Computed values

formula, symmetry, theory, F_vib(50 K) [meV per atom], F_vib(100 K) [meV per atom], F_vib(200 K) [meV per atom], F_vib(298 K) [meV per atom], F_vib(600 K) [meV per atom], F_vib(1000 K) [meV per atom]
La1 Pd1 Tl1, No. 189, DFT-r2SCAN, 14, 5, -28, -73, -256, -560